| crystal | symmetry | system | functional | remark | result |
|---|---|---|---|---|---|
| ReCs₂FBr₅ | I4mm, no. 107 | neutral Va_Br defect (site 1 of 2), 36-atom cell, chemical potentials of the pure elements | r2SCAN meta-GGA | not the ground state | formation enthalpy 2.91 eV |
| Pu₂Na₃F₈ | Cmmm, no. 65 | - | r2SCAN+U | - | magnetic moment at the Pu site 4.82 μ_B |
| AgGeSbO5 | Pna21 | (100) surface | r2SCAN+rVV10 | - | surface formation energy 1.15 J/m^2 |
| AuCuTa | P6̄m2, no. 187 | - | r2SCAN meta-GGA | - | ħω_p 4.91 eV; rms Fermi velocity ⟨v_F²⟩^(1/2) 6.80 ×10⁵ m/s; ρ·λ 15.0 ×10⁻¹⁶ Ω m²; lowest Drude plasma frequency 3.08 eV; largest principal value of ω_p 7.30 eV; ρλ product along the best axis 7.71 ×10⁻¹⁶ Ω m² |
| Y2RhIrIn4 | Amm2 | - | r2SCAN meta-GGA | - | stiffness coefficient c11 115 GPa; stiffness coefficient c12 99.0 GPa; stiffness coefficient c13 79.1 GPa; stiffness coefficient c22 139 GPa; stiffness coefficient c23 79.9 GPa; stiffness coefficient c33 135 GPa |
| ordered CdTe₀.₂S₀.₈ | I4̄m2, no. 119 | - | r2SCAN+rVV10 and r2SCAN | - | max. thickness-shear k² 3.4 %; maximum effective transverse piezoelectric coefficient e_31,f 0.30 C m⁻²; highest figure of merit for piezoelectric energy harvesting 1.1 GPa |
| amorphous Ti₀.₄₅Zr₀.₂₇Cu₀.₂₂Ni₀.₀₆ | - | - | r2SCAN meta-GGA | a learned potential made the glass | mass density ρ_m 6.147 g/cm³; average coordination number Z 12.25; bond length (mean) 2.897 Å; E_form 0.008 eV/atom |
| Sn0.881Ti0.119O2 | P42/mnm | random alloy | r2SCAN meta-GGA | - | cell volume per atom 11.9 A^3/atom |